Calculated properties

Calculations on Hf2In2C (R-3m) with PET-MAD-S 1.6 (machine-learned potential) yield a bulk modulus K of 97 GPa.

Calculations on LaZrTa3O11 (C2) with DFT (r2SCAN) yield a bulk modulus K of 173 GPa.

With MACE-MPA-0 (machine-learned potential), we obtain for Sc3Ru2Co (P4/mmm) a bulk modulus K of 136 GPa.

With DFT (r2SCAN), we obtain for Be4SiO3N2 (Cmc21) a bulk modulus K of 227 GPa.

With hybrid DFT (HSE06), we obtain for MgYAu2Cd2 (P-3m1) a bulk modulus K of 76 GPa.

Calculations on BaRuIrP2 (I-4m2) with DFT (r2SCAN) yield a bulk modulus K of 105 GPa.

Calculations on YSc5Mg6 (Immm) with DFT (r2SCAN) yield a bulk modulus K of 50 GPa.

Calculations on CaTi2Ir2 (I4/mmm) with MACE-MPA-0 (machine-learned potential) yield a bulk modulus K of 116 GPa.

With DFT (r2SCAN), we obtain for MgZrCuZn (F-43m) a bulk modulus K of 100 GPa.

Calculations on L11 PdPt (R-3m) with DFT (r2SCAN) yield a bulk modulus K of 231 GPa.

Calculations on RbNiAs (P4/nmm) with DFT (r2SCAN) yield a bulk modulus K of 11 GPa.

With r2SCAN+rVV10, we obtain for C10H6Cd2O10 (C2/c) a bulk modulus K of 39 GPa.

Calculations on LaNi2Zn (R-3m) with DFT (r2SCAN) yield a bulk modulus K of 87 GPa.

Calculations on VCo6Ge6 (P6/mmm) with PET-OMat-S (machine-learned potential) yield a bulk modulus K of 170 GPa.

Calculations on InTe5 (Cm) with r2SCAN+rVV10 yield a bulk modulus K of 42 GPa.

Calculations on La5As4Se (Immm) with r2SCAN+rVV10 yield a bulk modulus K of 73 GPa.